formula	space group	case	measured	functional	remark	result
K2NiAs2	Cmcm	-	-	r2SCAN + SOC	The undoped crystal's own electrons and holes change the coefficient by 10 μV/K or more up to 10¹⁸ per cm³ at 300 K, up to 10²⁰ at 600 K and up to 10²⁰ at 900 K, and the second set's often at heavier doping and lower temperature too. Those values, of which some even have their sign reversed, hang on the gap, and on giving electrons and holes the same relaxation time. r2SCAN usually makes a gap too narrow. HSE06 gives these bands a gap of 1.41 eV	S_c (undoped, 300 K) 310 uV/K; S_c (undoped, 600 K) 248 uV/K; S_c (undoped, 900 K) 213 uV/K
AgCuP2O6	C2/c	-	-	r2SCAN	-	EFG tensor eigenvalue V_zz for Ag -9.86 ×10²¹ V/m²; η_Q(Ag) 0.53; EFG tensor eigenvalue V_zz for Cu -7.36 ×10²¹ V/m²; η_Q(Cu) 0.25; magnitude of e²qQ/h at the Cu site 39.1 MHz; max. NQR freq. (Cu) 19.8 MHz
half-Heusler MnNiSb	-	-	-	r2SCAN	-	average self-force constant of Mn 100 N/m; average self-force constant of Ni 143 N/m; average self-force constant of Sb 161 N/m
cubic K3Sb	Fm-3m	V_K defect, 8c site at fractional coordinates (0.25, 0.25, 0.25), growth optimized for forming this defect	-	r2SCAN+rVV10 with HSE06 band edges	further charges may be stable	E_form at the VBM (q = 0) 0.12 eV; E_form at the VBM (q = -1) 0.53 eV
rock-salt PbSe	-	-	a = 6.125 Å (cubic), density = 8.3 g/cm³	r2SCAN+rVV10	-	unit-cell edge length a 6.140 Å; density ρ 8.210 g/cm3; mean nearest-neighbour (NN) spacing 3.070 Å; minimum first-shell coordination distance d_min of Pb 3.070 Å; distance from Pb to its farthest first-shell neighbor 3.070 Å
chalcopyrite CdSiAs2	-	-	-	r2SCAN	-	temperature derivative of the conduction band minimum energy at room temperature without thermal expansion -0.13 meV/K; zero-point shift ΔE_CBM excluding lattice expansion -20 meV; electron–phonon renormalisation of the conduction band minimum at room temperature with fixed lattice parameters -47 meV
CuAuSn8	C222	+0.8% biaxial strain parallel to (010)	-	SevenNet-l3i5 (machine-learned potential)	-	energy difference ΔE with respect to the unstrained lattice 0.447 meV atom⁻¹; direction-averaged in-plane stress σ_ip (positive for tension) 0.350 GPa
Ca2MgRh4Ge3	P-4m2	(001) facet, half a layer of Ca termination above Rh	-	r2SCAN	-	E_vac − E_F 3.2 eV
Cs2CrH5	P4/mmm	-	-	r2SCAN	-	average Bader volume per Cs atom 36.9 Å³; average Bader volume per Cr atom 11.7 Å³; average Bader volume per H atom 12.1 Å³
Fe3Ir	P4/mmm	Pt_Ir defect, 1 of 8 replaced	-	PBEsol	-	electronic density of states near the Fermi level (within about 0.4 eV) 0.843 states/eV per atom; spin polarization near E_F -10.13 %; net spin magnetic moment per cell 70.02 μB; largest local spin magnetic moment μ_spin 2.748 μB
Hf4WIn3	P4/mmm	-	-	r2SCAN	-	formation energy per atom -0.2 eV per atom
Ta4Cu2N	Fd-3m	-	-	r2SCAN	-	real dielectric function ε_1(633 nm) 0.16; optical dielectric constant (imaginary part, 633 nm) 28